Formula; Space group; Functional; Result
GdHI2; P6_3/mmc, No. 194; r²SCAN+rVV10; "cell volume V 216.2 Å³; number of formula units Z 2"
Cu2HgSnS4; I-4; CHGNet 0.3.0 (machine-learned potential); "unit cell volume 349.1 Å³; number of formula units Z 2; volume per atom 21.82 Å³"
CdB2O4; I4/m, No. 87; MACE-MPA-0 (machine-learned potential); volume of the conventional unit cell (Z = 2) 153.9 Å³
YbMg2Sb2; P-3m1, No. 164; rVV10; "unit cell volume 144.7 Å³; number of formula units Z 1; volume per atom 28.94 Å³"
19H-SiC; P3m1, No. 156; Tersoff (force field); "conventional cell volume 372.3 Å³; number of formula units Z 19"
LaTiTaO6; P-31c, No. 163; DFT (PBE); conventional cell volume (Z = 2) 247.9 Å³
Ag2CuPO4; P2_1/c, No. 14; r²SCAN+rVV10; unit cell volume (64 atoms) 812.2 Å³
SrC2; P3121; DFT (r2SCAN); unit-cell volume (Z = 3) 173.0 Å³
Ni2MnO4; C2/m, No. 12; r²SCAN+U; conventional cell volume (Z = 2) 138.7 Å³
Ba2Ga2O5; Pbca, No. 61; DFT (r2SCAN); unit-cell volume (72 atoms) 1145 Å³
Ga4NPAs2; I-4, No. 82; GFN1-xTB (tight binding); "conventional cell volume 324.5 Å³; number of atoms in the cell 16; volume per atom 20.28 Å³"
NiAl3; Pnma; DFT (r2SCAN); unit cell volume (16 atoms) 229.1 Å³
Rb2InBiBrCl5; P1, No. 1; hybrid DFT (HSE06); "unit cell volume (Z = 1) 370.9 Å³; volume per atom 37.09 Å³"
MAX-phase Zr2InN; -; DFT (PBEsol); "unit cell volume 136.3 Å³; number of formula units Z 2; volume per atom 17.04 Å³"
HgPb3Se2Te2; Cmmm, No. 65; GFN1-xTB (tight binding); "unit cell volume (16 atoms) 439.5 Å³; volume per atom 27.47 Å³"
Fr2NaCeF6; Fm-3m; r²SCAN+U; volume of the conventional unit cell (40 atoms) 805.6 Å³
Y3Co3Si7; Amm2, No. 38; DFT (r2SCAN); "unit cell volume (Z = 2) 411.6 Å³; volume per atom 15.83 Å³"
Mg2Pd3Ti2O12; C2/m; r²SCAN+U; cell volume (38 atoms) 451.4 Å³
Zr6PtSn; Pm-3, No. 200; OFR2; cell volume (8 atoms) 165.2 Å³
La2Bi2Th5O10; I4/mmm, No. 139; hybrid DFT (HSE06); conventional cell volume (Z = 2) 694.6 Å³
Cd4SSe3; R3m, No. 160; r²SCAN+D3(BJ)+SOC; "cell volume (hexagonal axes) 659.6 Å³; number of formula units Z 3"
NbW; Pm-3m, No. 221; DFT (PBE); "unit cell volume (Z = 1) 33.86 Å³; volume per atom 16.93 Å³"
KBiO2; R-3m, No. 166; MACE-MPA-0 (machine-learned potential); "cell volume (hexagonal axes) 218.6 Å³; number of atoms in the cell 12; volume per atom 18.22 Å³"
NbCo8; Immm, No. 71; DFT (PBEsol); unit-cell volume (Z = 2) 197.4 Å³